r2SCAN gives CdBaB2O5 (C2, #5) a mean electron mass of 0.55 electron masses.

r2SCAN gives Ru3Ca2O8 (C2/m, #12) an electron mass (at 8° from c) of 2.4 m_e, an electron mass (at 8° from the normal to the bc plane) of 9.5 m_e and an electron mass (along b) of 22 m_e.

r2SCAN+rVV10 shifted to the HSE06 gap predicts that NbCs2SeBr5 (I4mm, #107) has a refractive index at long wavelengths of 2.12, an electronic permittivity of 4.50, a refractive index at 589 nm of 2.30, a birefringence at long wavelengths of 0.187, a birefringence at 589 nm of 0.274 and an onset of direct absorption at 1 per μm of 2.73 eV.

r2SCAN predicts that Hg2MgTe3 (P3m1, #156) has a density of 6.408 g/cm³, a mean distance to the nearest neighbour of 2.823 Å, a lattice constant a of 4.632 Å, a lattice constant c of 11.27 Å and a mean distance from the Hg site to its 4 nearest neighbours of 2.843 Å.

r2SCAN+rVV10 predicts that Ti2O(10-10) on Ca2Si(100) (remark: this method failed a lab check: work of separation) has a work of separation of 2.36 J/m².

PBEsol+DMFT gives the (010) surface of Sc2NiAs (Amm2) (3.7 Å film) a calculated band gap of 0.0 eV.

HSE06 gives Sn3Ag2GeAs6 (P1, #1) an energy of formation of 0.0 eV per atom.

r2SCAN with HSE06 band edges predicts that a W-on-Ta substitution in TaZnO3F (P-1, #2) has a unpaired electrons (charge +1) of 0.00, a unpaired electrons (charge 0) of 1, a unpaired electrons (charge -1) of 2 and a unpaired electrons (charge -3) of 0.00.

r2SCAN+U gives VTa2Ca2O8 (C2/c, #15) a quadrupole coupling size (Ta) of 500 MHz, a highest NQR line (Ta) of 103 MHz, a field gradient Vzz (V) of -1.82 ×10²¹ V/m², a field gradient's asymmetry (V) of 0.58, a quadrupole coupling size (V) of 2.29 MHz and a highest NQR line (V) of 0.474 MHz.

r2SCAN+rVV10 predicts that GaTeF (Pnnm) has a highest phonon frequency of 609 cm-1, a highest longitudinal phonon frequency at gamma of 609 cm-1, a mean phonon frequency of 182 cm-1, a Debye temperature of the mean phonon frequency of 350 K, a widest phonon gap of 323 cm-1 and a zero point energy of 33.9 meV/atom.

PBEsol gives Fe2PdTe4 (C2/m, #12) a net moment of 0.3 μB per atom.

HSE06+D3(BJ) gives SnVS4 (C2/m, #12) a density of states within about 0.4 eV of the Fermi level of 0.109 states/eV per atom and a spin polarisation near the Fermi level of 63.36 %.